Computed values

Crystal, Symmetry, Method, Result
Ag2Te2O7, Imma, r2SCAN meta-GGA, shortest Te–O distance 1.86 Å; shortest Ag–O distance 2.31 Å
Cs2HgI4, P21/m, r2SCAN+rVV10, shortest Hg–I distance 2.78 Å; shortest Cs–I distance 3.78 Å
CH5N5O6PbS, P-1, r2SCAN+rVV10, shortest N–H distance 1.01 Å; shortest N–O distance 1.23 Å; shortest C–N distance 1.32 Å; shortest C–S distance 1.72 Å; shortest Pb–N distance 2.57 Å
Ta2Fe3Ge, P63/mmc, r2SCAN meta-GGA, Fe–Fe nearest-neighbor distance 2.34 Å; shortest Fe–Ge distance 2.48 Å; shortest Ta–Ge distance 2.84 Å
TiP, P63/mmc, r2SCAN meta-GGA, shortest Ti–P distance 2.51 Å
Cu2Au6Ge, C2/m, r2SCAN meta-GGA, Cu–Cu nearest-neighbor distance 2.56 Å; shortest Au–Ge distance 2.69 Å; shortest Cu–Au distance 2.71 Å
CeCuSb2, P4/nmm, r2SCAN meta-GGA, shortest Cu–Sb distance 2.66 Å; Sb–Sb nearest-neighbor distance 3.08 Å; shortest Ce–Sb distance 3.25 Å
PdInBi3, C2/m, r2SCAN+rVV10, shortest Pd–In distance 2.70 Å; shortest Pd–Bi distance 2.85 Å
Tc(CO)3(OH)·H2O, I-4, r2SCAN+rVV10, shortest H–O distance 0.97 Å; shortest C–O distance 1.15 Å; shortest Tc–C distance 1.88 Å
InAlRuO6, P-31c, r2SCAN meta-GGA, shortest Al–O distance 1.89 Å; shortest Ru–O distance 1.91 Å; shortest In–O distance 2.18 Å
Ce3Ni2B2N3, I4/mmm, r2SCAN meta-GGA, shortest B–N distance 1.47 Å; shortest Ni–B distance 2.14 Å; shortest Ce–N distance 2.43 Å
Sc3Ag4Al4, Immm, r2SCAN meta-GGA, shortest Ag–Al distance 2.58 Å; shortest Sc–Ag distance 3.03 Å; shortest Sc–Al distance 3.04 Å
YTa2Ga2, I4/mmm, r2SCAN meta-GGA, Ga–Ga nearest-neighbor distance 2.44 Å; shortest Ta–Ga distance 2.71 Å; shortest Y–Ga distance 3.09 Å
Hf3Rh2PdGaAl2, Amm2, r2SCAN meta-GGA, shortest Pd–Al distance 2.54 Å; shortest Pd–Ga distance 2.58 Å; shortest Rh–Al distance 2.69 Å; shortest Hf–Rh distance 2.75 Å
Sr2IrGe, Amm2, r2SCAN meta-GGA, shortest Ir–Ge distance 2.41 Å; shortest Sr–Ge distance 3.18 Å; shortest Sr–Ir distance 3.19 Å
SrAg2Ga, Pnma, r2SCAN meta-GGA, shortest Ag–Ga distance 2.68 Å; shortest Sr–Ag distance 3.23 Å
RuPdAl2, P4/mmm, r2SCAN meta-GGA, shortest Ru–Al distance 2.55 Å; shortest Pd–Al distance 2.67 Å
Bi2CuO3(SO4), C2/c, r2SCAN meta-GGA, shortest S–O distance 1.48 Å; shortest Cu–O distance 1.95 Å; shortest Bi–O distance 2.24 Å
Ca5Au2Ge2, Cmce, r2SCAN meta-GGA, Ge–Ge nearest-neighbor distance 2.59 Å; shortest Ca–Au distance 3.05 Å; shortest Ca–Ge distance 3.10 Å
NpS, Fm-3m, r2SCAN meta-GGA, shortest Np–S distance 2.83 Å
Rb2Li3Br5, C2/m, r2SCAN+rVV10, shortest Li–Br distance 2.48 Å; shortest Rb–Br distance 3.41 Å
Sr3Zn3Bi, P63/m, r2SCAN meta-GGA, Zn–Zn nearest-neighbor distance 2.63 Å; shortest Sr–Zn distance 3.26 Å; shortest Sr–Bi distance 3.42 Å
TbHg3, P63/mmc, r2SCAN meta-GGA, Hg–Hg nearest-neighbor distance 3.11 Å; shortest Tb–Hg distance 3.13 Å
Ta2Co2Pd, P4/mbm, r2SCAN meta-GGA, shortest Ta–Co distance 2.46 Å; shortest Co–Pd distance 2.70 Å